When half-Heusler ZrPdSn is calculated with PBEsol, the lowest ω_opt(Γ) (< 0 if imaginary) is 176.5 cm^-1, the mean linear expansion coefficient α at 300 K is 7.774 ppm/K, the average Grüneisen parameter at 300 K is 1.645, the C_P(T = 300 K) is 72.09 J/(mol K) and the entropy at 298.15 K is 102.21 J/(mol K). We ran r²SCAN on Fe₇₀Co₁₇Hf₅B₈ glass (at.%) (remark: a learned potential made the glass) and found that its S_vib(300 K) is 3.42 k_B per atom and its zero-point energy (ZPE) is 40.9 meV per atom.